* AgPuCl6 (space group R-3, no. 148): r²SCAN+U ⟨q_Bader⟩(Ag) 0.77 e, ⟨q_Bader⟩(Pu) 2.29 e, ⟨q_Bader⟩(Cl) -0.51 e
* titanium monosilicide (space group Cmcm, no. 63): r2SCAN meta-GGA ⟨q_Bader⟩(Ti) 1.25 e, ⟨q_Bader⟩(Si) -1.25 e
* CsCl-type uranium arsenide: r2SCAN meta-GGA ⟨q_Bader⟩(U) 1.27 e, ⟨q_Bader⟩(As) -1.27 e
* Nb3AuC2 (space group P63/mmc): r2SCAN meta-GGA ⟨q_Bader⟩(Nb) 1.60 e, ⟨q_Bader⟩(Au) -1.07 e, ⟨q_Bader⟩(C) -1.87 e
* CH3NH3AsO2·H2O (space group P21, no. 4): r²SCAN+rVV10 ⟨q_Bader⟩(C) 0.26 e, ⟨q_Bader⟩(H) 0.37 e, ⟨q_Bader⟩(As) 1.75 e, ⟨q_Bader⟩(O) -1.27 e, ⟨q_Bader⟩(N) -1.20 e
* potassium yttrium sulfate (space group R-3, no. 148): r2SCAN meta-GGA ⟨q_Bader⟩(K) 0.91 e, ⟨q_Bader⟩(Y) 2.39 e, ⟨q_Bader⟩(S) 4.09 e, ⟨q_Bader⟩(O) -1.44 e
* Na5WO6 (space group C2/m): r2SCAN meta-GGA ⟨q_Bader⟩(Na) 0.87 e, ⟨q_Bader⟩(W) 3.12 e, ⟨q_Bader⟩(O) -1.25 e
* LiV2(PO4)(P2O7) (space group C2, no. 5): r²SCAN+U ⟨q_Bader⟩(Li) 0.94 e, ⟨q_Bader⟩(V) 2.05 e, ⟨q_Bader⟩(P) 3.89 e, ⟨q_Bader⟩(O) -1.52 e
* La2InGe2 (space group Pbam): r2SCAN meta-GGA ⟨q_Bader⟩(La) 1.37 e, ⟨q_Bader⟩(In) -0.55 e, ⟨q_Bader⟩(Ge) -1.10 e
* Na3Pu3VS8 (space group R-3m): r2SCAN meta-GGA ⟨q_Bader⟩(Na) 0.87 e, ⟨q_Bader⟩(Pu) 1.87 e, ⟨q_Bader⟩(V) 1.58 e, ⟨q_Bader⟩(S) -1.22 e
* Sc2PtSn2 (space group C2/m, no. 12): r2SCAN meta-GGA ⟨q_Bader⟩(Sc) 1.54 e, ⟨q_Bader⟩(Pt) -1.88 e, ⟨q_Bader⟩(Sn) -0.60 e
* TlBaO2Br (space group Cmcm, no. 63): r2SCAN meta-GGA ⟨q_Bader⟩(Tl) 1.29 e, ⟨q_Bader⟩(Ba) 1.63 e, ⟨q_Bader⟩(Br) -0.67 e, ⟨q_Bader⟩(O) -1.13 e
* Mg5Zn (space group Amm2, no. 38): r2SCAN meta-GGA ⟨q_Bader⟩(Zn) -2.28 e
* ScMgPt2 (space group P4/mmm, no. 123): r2SCAN meta-GGA ⟨q_Bader⟩(Sc) 1.68 e, ⟨q_Bader⟩(Mg) 1.61 e, ⟨q_Bader⟩(Pt) -1.65 e
* YInBr4 (space group C2/m): r²SCAN+rVV10 ⟨q_Bader⟩(Y) 2.08 e, ⟨q_Bader⟩(In) 0.75 e, ⟨q_Bader⟩(Br) -0.71 e
* MgAg2Au2Ga (space group Pmc21, no. 26): r2SCAN meta-GGA ⟨q_Bader⟩(Mg) 1.61 e, ⟨q_Bader⟩(Ag) 0.04 e, ⟨q_Bader⟩(Au) -1.07 e, ⟨q_Bader⟩(Ga) 0.46 e
* Ba2CaIn2O6 (space group I4/mmm, no. 139): r2SCAN meta-GGA ⟨q_Bader⟩(Ba) 1.53 e, ⟨q_Bader⟩(Ca) 1.62 e, ⟨q_Bader⟩(In) 1.85 e, ⟨q_Bader⟩(O) -1.40 e
* Sr3MgRe2N6 (space group P-3m1, no. 164): r2SCAN meta-GGA ⟨q_Bader⟩(Sr) 1.55 e, ⟨q_Bader⟩(Mg) 1.74 e, ⟨q_Bader⟩(Re) 1.31 e, ⟨q_Bader⟩(N) -1.50 e
* TlCeHgTe3 (space group Cmcm, no. 63): r²SCAN+rVV10 ⟨q_Bader⟩(Tl) 0.53 e, ⟨q_Bader⟩(Ce) 1.68 e, ⟨q_Bader⟩(Hg) -0.02 e, ⟨q_Bader⟩(Te) -0.73 e
* Ba2YWO6 (space group C2/m): r²SCAN+U ⟨q_Bader⟩(Ba) 1.58 e, ⟨q_Bader⟩(Y) 2.20 e, ⟨q_Bader⟩(W) 2.87 e, ⟨q_Bader⟩(O) -1.37 e
* NaAl2O2(PO4) (space group C2/c, no. 15): r2SCAN meta-GGA ⟨q_Bader⟩(Na) 0.90 e, ⟨q_Bader⟩(Al) 2.59 e, ⟨q_Bader⟩(P) 3.91 e, ⟨q_Bader⟩(O) -1.67 e
* La3Ni2Si4 (space group C2/m, no. 12): r2SCAN meta-GGA ⟨q_Bader⟩(La) 1.37 e, ⟨q_Bader⟩(Ni) -0.80 e, ⟨q_Bader⟩(Si) -0.63 e
* C5H6ClN3O2 (space group P-1, no. 2): r²SCAN+rVV10 ⟨q_Bader⟩(C) 0.59 e, ⟨q_Bader⟩(H) 0.08 e, ⟨q_Bader⟩(O) -0.52 e, ⟨q_Bader⟩(N) -0.75 e, ⟨q_Bader⟩(Cl) -0.09 e
* CaLaNi6Pt2B2 (space group P6/mmm, no. 191): r2SCAN meta-GGA ⟨q_Bader⟩(Ca) 1.39 e, ⟨q_Bader⟩(La) 1.45 e, ⟨q_Bader⟩(Ni) -0.09 e, ⟨q_Bader⟩(Pt) -0.82 e, ⟨q_Bader⟩(B) -0.33 e